DFT results

[r2SCAN+SOC] YWN3 (P21/m): σ/τ (undoped, 900 K) = 0.00017 ×10¹⁸ per Ω m s
[r²SCAN] EuGa2Al2 (I4/mmm, #139): product of resistivity and electron mean free path along the least favourable axis = 28.9 ×10⁻¹⁶ Ω m², transport spin polarization Pt = -13 %
[r2SCAN+D3(BJ)] TiSTe (P3m1, #156), +3.6% equibiaxial strain in (0001), other strain components zero: average nearest-neighbor distance ⟨dNN⟩ = 2.560 Å, smallest first-neighbour distance of tellurium = 2.816 Å, longest Te–X distance (X = first-shell neighbor) = 2.817 Å
[r²SCAN] Ti2Ta2C3 (C2/m, #12): average Bader charge of Ti = 1.64 e, average Bader charge of Ta = 1.34 e, average Bader charge of C = -1.98 e
[r2SCAN shifted to the HSE06 gap+SOC] Tl2ThU3O12 (R-3m, #166): optical absorption edge at 1 μm⁻¹ (direct transitions only) = 3.47 eV, calculated optical absorption onset relative to Eg = 0.17 eV, optical absorption edge at 10 μm⁻¹ (direct transitions only) = 4.34 eV, direct absorption coefficient at 589 nm = 0.00 per μm, ideal solar cell efficiency for a 0.5 μm thick absorber with direct absorption only = 1.3 %
[r2SCAN+rVV10] NiSeCl (Pmmn): bare plasma frequency ωpl = 2.51 eV, Fermi velocity vF (rms) = 3.72 ×10⁵ m/s, λ × ρ0 = 32.7 ×10⁻¹⁶ Ω m², minimum unscreened plasma frequency = 1.44 eV, ωp,max = 3.47 eV, ρλ along the most favorable axis = 22.3 ×10⁻¹⁶ Ω m²
[r²SCAN] YZrAu6 (Pmm2, #25): optical absorption per unit volume of a small spherical particle in water between 400 and 700 nm = 19 μm²/μm³, optical absorption per unit volume of a small spherical particle in water between 700 and 1350 nm = 6.0 μm²/μm³
[r2SCAN+SOC] Ca4Ti4GeSi3O20 (P1): SOC-induced valence-band spin splitting = 0.00 meV, conduction-electron spin splitting = 0.00 meV
[HSE06+SOC] C12H24CaCl2N6O7 (C2, #5), electron transport: thermopower S with 1e+18 carriers/cm³ at 900 K = -793 μV/K, thermopower S with 1e+19 carriers/cm³ at 900 K = -595 μV/K, thermopower S with 1e+20 carriers/cm³ at 900 K = -396 μV/K, thermopower S with 1e+21 carriers/cm³ at 900 K = -195 μV/K
[r2SCAN+rVV10] C10H10N2S6 (P-1, #2): electron DOS effective mass = 3.7 m_e, conduction-band effective DOS at 300 K = 1.8e+20 per cm³, energy distance from the lowest conduction band to the next = 0.04 eV, hole effective mass mp* = 2.5 m_e, mh* (DOS) = 2.5 m_e, effective DOS Nv (T = 300 K) = 9.8e+19 per cm³
[r²SCAN] rubidium iodate (RbIO3) (R3m, #160) (remark: signs depend on the cell's orientation): electro-optic coefficient r33 = -6.11 pm/V, electro-optic coefficient r51 = -4.87 pm/V, electro-optic coefficient r13 = -4.00 pm/V, electro-optic coefficient r22 = 2.97 pm/V
[r2SCAN+rVV10 shifted to the HSE06 gap] CsAuSeS2 (C2/c): 589 nm refractive index for polarization 6° off the c-axis = 2.40, nb(589 nm) = 2.43, index of refraction at 589 nm approximately perpendicular to the bc-plane = 2.78
[r²SCAN] FePd2Ge3 (Pnma, #62): elastic shear modulus = 62 GPa, modulus of elasticity = 159 GPa
[r²SCAN] Mg6InGa (P4/mmm): formation energy per atom = -0.10 eV/atom
[HSE06+SOC] brannerite-type MgV2O6 (C2/m), holes: maximum S²σ/τ at 300 K = 24 ×10¹⁰ W/(m K² s), maximum S²σ/τ at 600 K = 45 ×10¹⁰ W/(m K² s), maximum S²σ/τ at 900 K = 53 ×10¹⁰ W/(m K² s)
[r²SCAN] Sr3Mg2Ag4 (C2/m, #12): g(EF) = 0.54 per eV per atom
[r²SCAN] m-zirconium(IV) oxide (remark: doubtful: two programs disagree under PBEsol): formation energy per atom = -3.75 eV/atom [experiment: formation enthalpy -1080 kJ/mol (monoclinic, 298 K)]
[r²SCAN] Sc3Cu2Ga (P4/mmm, #123): number of 4p electrons per gallium atom in filled states = 2.6, occupied Ga 4p band center relative to the Fermi level = -2.46 eV
[r2SCAN+rVV10] scandium sesquitelluride (Sc2Te3) (P-31c, #163): phonon free energy Fph(50 K) = 24 meV per atom, phonon free energy Fph(100 K) = 19 meV per atom, phonon free energy Fph(200 K) = -5 meV per atom, phonon free energy Fph(298 K) = -40 meV per atom, phonon free energy Fph(600 K) = -192 meV per atom, phonon free energy Fph(1000 K) = -453 meV per atom
[r²SCAN] PtAg8Au2 (Immm, #71): atomic volume = 17.9 Å^3/atom
[r²SCAN] ErCuAs2 (P4/nmm, #129): CIELAB lightness = 72, a* (CIELAB colour) = 4, color parameter b* = 7, chroma C* = 8
[r²SCAN] Ga7BN8 (Cm, #8), (010) facet, Ga3BN4 termination above N, from the bulk band edges: E_vac − E_CBM = 3.45 eV
[r²SCAN] GdY(PO4)2 (I-4m2, #119): formation energy per atom = -3.27 eV/atom
[r2SCAN+rVV10] In3Te4 (P-43m): bulk modulus B0 = 20 GPa
[r²SCAN] BaGa4Al3 (P4/mmm, #123): product of resistivity and electron mean free path along the least favourable axis = 59.5 ×10⁻¹⁶ Ω m²
[r²SCAN] Pd4Ge (P-1, #2), interstitial hydrogen atom: binding energy of an extra hydrogen atom to the host lattice = -0.02 eV, volume change on inserting one H atom = 4.2 Å^3, change in total magnetic moment of the cell on adding one H atom = 0.00 Bohr magnetons
[r²SCAN] La2Pd4CuSi3 (P-4m2): bare plasma frequency ωpl = 4.26 eV, Fermi velocity vF (rms) = 4.98 ×10⁵ m/s, λ × ρ0 = 14.7 ×10⁻¹⁶ Ω m², minimum unscreened plasma frequency = 3.22 eV, ωp,max = 4.70 eV, ρλ along the most favorable axis = 12.1 ×10⁻¹⁶ Ω m²
[r²SCAN] La3Rh4Ga4 (C2/m, #12): dip position in the reflection spectrum = 520 nm, reflectance at the dip = 49 %
[r2SCAN+rVV10] Rb3Sn4Br12 (Im-3, #204): unscreened Drude plasma frequency ħω_p = 2.02 eV, lowest plasmon frequency = 0.93 eV, interband absorption edge = 2.27 eV, width of the transparent window on the high-energy side of the plasmon = 1.34 eV, solar absorptance αs (opaque) = 80 %, visible transmittance T_vis at a film thickness of 10 nm = 81 %
[r²SCAN] La2Ni2Ga (Immm, #71): lowest optical phonon frequency at Γ (imaginary shown as negative) = 74.33 1/cm
[r2SCAN+rVV10] Zr2SiAsSe2 (P-4m2, #115) (remark: metallic, and in good metals electrons carry most of the heat): bulk modulus divided by modulus of rigidity = 1.80, longitudinal elastic wave velocity (vl) = 5.40 km/s, S-wave velocity VS = 3.05 km/s, vm = 3.40 km/s, Debye temperature (ΘD) = 379 K, minimal lattice thermal conductivity (k_min) = 0.90 W m-1 K-1
[HISS] Ir5Al4Ge (P4/mmm, #123), -1% [110] uniaxial strain (remark: doubtful): strain energy per atom = 1.316 meV per atom